Values from experiment

formula, source, unit cell volume [Å³]
"LuPO4 (zircon, I41/amd, 24 atoms per cell)", experimental, 274.7
"Li (fcc, Fm-3m, 4 atoms per cell)", experimental, 85.18
"Nd2Sn2O7 (pyrochlore, Fd-3m, 88 atoms per cell)", experimental, 1179
"Sr2IrO4 (K2MgF4 type, I4/mmm, 14 atoms per cell)", experimental, 195.5